Simulation summary

Q: What does r²SCAN give for the interchange of one Ga atom and one Y atom in Y₃GaO₆ (Cmc2₁, #36) (charge: 0)?
A: The energy cost of swapping two nearby atoms is 2.52 eV.

Q: What does r²SCAN give for the interchange of one Ga atom and one Mn atom in Zr₃Mn₂Ga₆ (Pmmn, #59) (charge: 0)?
A: The energy cost of swapping two nearby atoms is 0.58 eV.

Task: estimate the r2SCAN+U result for Co and Cr on each other's sites in CoCrO4 (Cmcm) (charge: 0).
Answer: energy cost of swapping two nearby atoms 2.83 eV

Task: estimate the r²SCAN result for the interchange of one Al atom and one Ga atom in ordered Ga₀.₂₅Al₁.₇₅O₃ (R3̄, #148) (charge: 0).
Answer: energy cost of swapping two nearby atoms 0.00 eV

Task: estimate the r²SCAN result for Ru and Sc on each other's sites in ScRu2 (P63/mmc) (charge: 0).
Answer: energy cost of swapping two nearby atoms 2.26 eV

Q: What does r2SCAN+rVV10 give for Bi and Sb on each other's sites in BiSb2Te3 (P-3m1) (charge: 0)?
A: The energy cost of swapping two nearby atoms is -0.01 eV.

Q: What does r2SCAN+U give for the interchange of one Co atom and one Ti atom in ilmenite-type CoTiO₃ (charge: 0)?
A: The energy cost of swapping two nearby atoms is 1.10 eV.

Q: What does r²SCAN give for the interchange of one Cu atom and one In atom in Cu₂In₂O₅ (Pna2₁, #33) (charge: 0)?
A: The energy cost of swapping two nearby atoms is 1.37 eV.